DFT results

| compound | space group | theory | remark | result |
|---|---|---|---|---|
| CsRbS | P63/mmc | DFT-PBEsol | - | conventional cell volume 203.7 Å³; number of atoms in the cell 6 |
| orthorhombic HfZrPd₃Ag | Imm2, No. 44 | SevenNet-0 (machine-learned potential) | - | volume of the conventional unit cell 427.0 Å³; number of atoms in the cell 24; volume per atom 17.79 Å³ |
| cubic InSnSb | F4̄3m, No. 216 | DFT (r2SCAN) | - | volume of the unit cell 387.4 Å³; number of atoms in the cell 12 |
| rhombohedral Pb₅HgSSe₅ | R3, No. 146 | hybrid DFT (HSE06) | - | cell volume V (hexagonal axes, Z = 3) 1242 Å³ |
| tetragonal Ti₃RuZnCd | I4/mmm, No. 139 | hybrid DFT (HSE06) | - | volume of the conventional unit cell 384.7 Å³; number of formula units Z 4; volume per atom 16.03 Å³ |
| monoclinic MgTeO₄ | P2/c, No. 13 | hybrid DFT (HSE06) | - | unit-cell volume 131.8 Å³; number of atoms in the cell 12 |
| monoclinic B₆N₅ | C2/m, No. 12 | DFT (r2SCAN) | - | unit cell volume (44 atoms) 427.2 Å³; volume per atom 9.710 Å³ |
| monoclinic Au₅Hg | C2/m, No. 12 | DFT (r2SCAN) | - | unit cell volume (12 atoms) 217.3 Å³; volume per atom 18.11 Å³ |
| cubic Ca₂₆GeS₂₇ | Fm3̄m, No. 225 | DFT (r2SCAN) | - | unit cell volume (216 atoms) 4962 Å³ |
| Hf3MoAl8 | R3m | DFT (r2SCAN) | - | unit cell volume (hexagonal axes, Z = 3) 592.6 Å³ |
| cubic Laves phase CaIr₂ | - | MS2 | - | conventional cell volume (24 atoms) 421.3 Å³; volume per atom 17.55 Å³ |
| hexagonal MoSiC₂ | P6₃mc, No. 186 | DFT (r2SCAN) | - | conventional cell volume 92.97 Å³; number of formula units Z 2 |
| Cd2HgTe3 | P3m1 | PBEsol+D3(BJ) | - | unit cell volume (6 atoms) 196.0 Å³; volume per atom 32.67 Å³ |
| cubic NbNiCuIn | F4̄3m, No. 216 | DFT (LDA) | - | unit-cell volume (16 atoms) 226.6 Å³ |
| monoclinic NaV₂O₄ | C2/c, No. 15 | revTPSS | - | conventional cell volume (Z = 4) 328.2 Å³ |
| tetragonal Hg₅Cu | P4/mmm, No. 123 | DFT-PBEsol | - | unit cell volume 124.3 Å³; number of atoms in the cell 6 |
| TlNbF8 | Amm2 | DFT (LDA) | doubtful: it relaxed to a cell whose proportions differ from the given one's by over 8% | conventional cell volume (20 atoms) 251.2 Å³; volume per atom 12.56 Å³ |
| rhombohedral CdHgSeTe | R3m, No. 160 | Stillinger-Weber (force field) | - | volume of the unit cell (hexagonal axes) 370.7 Å³; number of formula units Z 3; volume per atom 30.89 Å³ |
| Bi4S3SeTe2 | R3m | r2SCAN+rVV10 | - | unit cell volume (hexagonal axes) 878.1 Å³; number of formula units Z 3 |
| orthorhombic YNaSSe | Cmmm, No. 65 | MACE-MPA-0 (machine-learned potential) | - | volume of the conventional unit cell 389.4 Å³; number of atoms in the cell 16 |
| NaLuO2 | I41/amd | optB88-vdW | - | unit cell volume 207.8 Å³; number of atoms in the cell 16 |
| spinel MnCr2S4 | Fd-3m | r2SCAN+D4 | - | volume of the conventional unit cell 1018 Å³; number of formula units Z 8 |
| rhombohedral Li₈Hg₃ | R3̄m, No. 166 | DFT (r2SCAN) | - | volume of the conventional unit cell (hexagonal axes, Z = 3) 567.6 Å³; volume per atom 17.20 Å³ |
| HfTi3O5 | P-1 | r2SCAN+U | - | unit-cell volume (72 atoms) 856.8 Å³; volume per atom 11.90 Å³ |
| monoclinic Li₆SnGe₂O₉ | C2, No. 5 | DFT (r2SCAN) | - | volume of the conventional unit cell (72 atoms) 643.0 Å³; volume per atom 8.930 Å³ |
| hexagonal scandium orthoaluminate | P6₃mc, No. 186 | DFT (r2SCAN) | - | unit cell volume 207.2 Å³; number of atoms in the cell 20 |
| tetragonal Ca₃HgTi₄O₁₂ | P4₂2₁2, No. 94 | r2SCANh | - | unit cell volume 448.4 Å³; number of formula units Z 2 |
| tetragonal rubidium orthovanadate | I4̄2m, No. 121 | PET-MAD-S 1.6 (machine-learned potential) | - | conventional cell volume 362.2 Å³; number of atoms in the cell 16 |
| orthorhombic Ti₂FeNi₁₃Zn₈Ga₂Al₄ | Amm2, No. 38 | DFT (r2SCAN) | - | cell volume (60 atoms) 722.4 Å³ |
| cubic VOs | Pm3̄m, No. 221 | DFT (r2SCAN) | - | unit cell volume 27.26 Å³; number of atoms in the cell 2 |
| tetragonal NaPb₂Sn | P4/mmm, No. 123 | r2SCAN+rVV10 | - | cell volume V (8 atoms) 221.6 Å³ |
| monoclinic CrV₅F₂₄ | P2, No. 3 | r2SCAN+rVV10 | - | unit-cell volume 351.6 Å³; number of atoms in the cell 30 |